Calculated properties

Formula & Symmetry & Case & Theory & Remark & Result & observed \\
\hline
tetragonal Nb$_2$Hf$_2$C$_3$ & I4/mmm & - & r²SCAN & - & lowest q = 0 optical phonon frequency ν$_{opt}$ (minus sign if imaginary) 154.7 cm⁻¹ & - \\
trigonal Sr$_2$N & P-3m1 & - & r²SCAN & - & density 3.51 g/cm³; decomposition energy (negative if stable) -92 meV atom⁻¹; atomisation energy per atom 3.47 eV per atom; electronic density of states at the Fermi level N(E$_F$) 0.28 per eV per atom & Sr2N (R-3m): density 3.547 g/cm³ (X-ray) \\
tetragonal Hf$_8$Al$_3$Ge & P422 & zinc replacing aluminum (Zn$_{\mathrm{Al}}$) (site 2 of 3), 1/6 substitution & SevenNet-0 (machine-learned potential) & - & substitution energy E$_{sub}$ 0.51 eV & - \\
trigonal HfSiC$_2$ & P3m1 & under uniaxial strain of +3% in the [1-100] direction & GGA-PBEsol & without LO-TO splitting & ω$_{max}$(Γ) 775 cm⁻¹ & - \\
cubic Th$_4$C$_3$P & Pm-3m & - & PBEsol with the coupling to phonons & - & linear specific heat coefficient 15.45 mJ/(mol K²) & - \\
rhombohedral MgTi$_4$C$_2$S & R-3m & - & r²SCAN & - & calculated electronic band gap 0.00 eV & - \\
cubic Zr$_4$CN$_3$ & Pm-3m & - & r²SCAN & - & lowest plasma energy E$_p$ over electric-field directions 7.06 eV; α$_{sol}$ (flat surface) 25 %; plasmonic FOM (−Re ε/Im ε) at 800 nm 4.46; reflectivity at 800 nm 91 %; luminous transmittance in daylight (10 nm film) 76 %; ΔR between polarizations at 800 nm 0 points & - \\
Nowotny–Juza LiCdP & - & - & r²SCAN & - & density 4.42 g/cm³; decomposition energy (negative if stable) -83 meV atom⁻¹; atomisation energy per atom 2.58 eV per atom & - \\
rhombohedral NbIO$_6$ & R-3 & - & r²SCAN & - & volume 12.4 Å³/atom & - \\
tetragonal Al$_2$PSb & P-4m2 & - & PET-OMAD-S (machine-learned potential) & - & bulk elastic modulus 65 GPa & - \\
orthorhombic La$_2$MnFeSi$_4$ & Amm2 & - & r²SCAN & - & formation energy from the elements -0.61 eV per atom & - \\
tetragonal Li$_2$CuVS$_4$ & P-42m & - & r²SCAN+rVV10 & - & volume 22.8 Å³/atom & - \\